HSE06 run on alpha-CdSO4 finished: computed band gap = 5.20 eV
r2SCAN run on Zr3Pt2RuZn3 [#189] finished: density of states within about 0.2 eV of the Fermi level = 0.704 states/eV per atom
r2SCAN+rVV10 run on CsCuHfSe2S [#63] finished: electron density of states mass = 1.8 m_e, effective density of conduction states at 300 K = 5.8e+19 per cm³, distance to the next conduction band = 0.00 eV, hole mass = 0.58 m_e, hole density of states mass = 1.1 m_e, effective density of valence states at 300 K = 2.9e+19 per cm³
r2SCAN run on V2WRu5 [#55] finished: plasma frequency = 3.10 eV, rms Fermi velocity = 3.35 ×10⁵ m/s, resistivity times mean free path = 18.7 ×10⁻¹⁶ Ω m², lowest plasma frequency = 2.96 eV, highest plasma frequency = 3.30 eV, resistivity times mean free path along best axis = 16.7 ×10⁻¹⁶ Ω m²
r2SCAN with HSE06 band edges run on Sr2InTaO6 [#14], substitutional N impurity at the O site, lattice site 4e (0.26, 0.71, 0.04), growth environment where the defect forms most readily finished: formation energy with Fermi level in mid gap = 1.98 eV
r2SCAN run on SrCaHf2O6 [#26] (remark: signs depend on the cell's orientation) finished: piezoelectric stress coefficient (e15) = -0.18 C/m², piezoelectric stress coefficient (e24) = -0.26 C/m², piezoelectric stress coefficient (e31) = -0.25 C/m², piezoelectric stress coefficient (e32) = 0.09 C/m², piezoelectric stress coefficient (e33) = 0.10 C/m²
r2SCAN with HSE06 band edges run on Bi2O2(SeO4) [#68], substitutional N impurity at the O site, 16i site at (0.16, 0.18, 0.41), in equilibrium with the host's decomposition products (remark: further charges may be stable) finished: formation energy with Fermi level at valence band top (charge +3) = -1.05 eV, formation energy with Fermi level at valence band top (charge +2) = 0.89 eV, formation energy with Fermi level at valence band top (charge +1) = 2.73 eV, formation energy with Fermi level at valence band top (charge 0) = 5.23 eV, formation energy with Fermi level at valence band top (charge -1) = 6.40 eV
r2SCAN+rVV10 run on GeSb [#12] finished: electron mass within layers = 0.33 m_e, electron density of states mass = 0.64 m_e, effective density of conduction states at 300 K = 1.3e+19 per cm³, distance to the next conduction band = 0.19 eV, hole mass = 0.23 m_e, hole mass within layers = 0.20 m_e
r2SCAN+rVV10 run on FeTa2Te6 [#11] finished: magnetic moment = 0.00 μB per atom
r2SCAN+rVV10 run on tetragonal TiSb2(112)/cubic ZrIr3(111) stack finished: work of separation = 3.46 J/m², shortest distance across = 2.54 Å, contact potential = -0.26 eV
optB88-vdW run on BaCuZnGe2 [#119] finished: volume = 21.2 Å³ per atom
r2SCAN+rVV10 run on RbCdCl3 [Pnma], (101) surface finished: surface energy = 0.30 J/m²